Q: What does r²SCAN give for Cd2ZnTe3 [#36]?
A: The hole conductivity effective mass (directional harmonic mean) is 0.267 m0.

Task: estimate the LDA result for Mg3Cd3Se2Te4 [#156].
Answer: hole conductivity effective mass (directional harmonic mean) 0.276 m0

Task: estimate the r²SCAN result for Cs2LiIrCl6 [#164] (remark: doubtful).
Answer: hole conductivity effective mass (directional harmonic mean) 2.878 m0

Q: What does LDA give for Be2Si2P3As [#5]?
A: The hole conductivity effective mass (directional harmonic mean) is 0.281 m0.

Q: What does GGA-PBEsol give for PbZrO3 [#38]?
A: The hole conductivity effective mass (directional harmonic mean) is 0.563 m0.

Task: estimate the r²SCAN result for MgGeS3 [C2/c].
Answer: hole conductivity effective mass (directional harmonic mean) 1.149 m0

Q: What does HLE17 give for MgSnSeTe [#186] (at the lattice parameters of CdSnSeTe)?
A: The hole conductivity effective mass (directional harmonic mean) is 0.620 m0.

Task: estimate the GGA-PBEsol result for Cs2HAuI6 [#139] (remark: doubtful).
Answer: hole conductivity effective mass (directional harmonic mean) 0.976 m0

Q: What does HSE give for RbNaCuSb [#11]?
A: The hole conductivity effective mass (directional harmonic mean) is 0.388 m0.

Task: estimate the HSE06+D3 result for C7H6ClN3O4S2 [#1] (+1% (001) biaxial strain) (remark: doubtful).
Answer: hole conductivity effective mass (directional harmonic mean) 5.344 m0

Task: estimate the r²SCAN result for B2 SrTe (P = 2 GPa).
Answer: hole conductivity effective mass (directional harmonic mean) 0.266 m0 and median of the energy distribution of optical transitions 4.850 eV

Q: What does r²SCAN give for NaTlO2 [#160]?
A: The hole conductivity effective mass (directional harmonic mean) is 1.249 m0.

Q: What does r2SCAN+D3(BJ)-ATM give for Y4Te3Se2S2 [#5] (remark: doubtful)?
A: The hole conductivity effective mass (directional harmonic mean) is 0.710 m0.

Q: What does HSE give for Rb2SrCaAs2 [#115]?
A: The hole conductivity effective mass (directional harmonic mean) is 1.069 m0.

Q: What does r²SCAN give for Al3P2As [#31]?
A: The hole conductivity effective mass (directional harmonic mean) is 0.409 m0, the isotropic shear modulus μ (Hill approximation) is 49.91 GPa, the E_Hill is 125.5 GPa, the Poisson's ratio (Voigt–Reuss–Hill average) is 0.257 and the empirical-model Hv is 7.537 GPa.

Task: estimate the MS2 result for NaCaSeCl [R3m] (remark: doubtful).
Answer: hole conductivity effective mass (directional harmonic mean) 0.998 m0